Simulation summary

Q: What does the bands' velocities (r2SCAN, with PBEsol's spin-orbit correction) give for ordered TaW0.5Mo1.5N (P4mm) (spin-orbit: if heavy)?
A: The plasma frequency (r2SCAN, with any SOC correction) is 4.61 eV.

Task: estimate the the bands' velocities (r2SCAN, with PBEsol's spin-orbit correction) result for Sc5OsZn4 (R-3m) (spin-orbit: if heavy).
Answer: plasma frequency (r2SCAN, with any SOC correction) 3.61 eV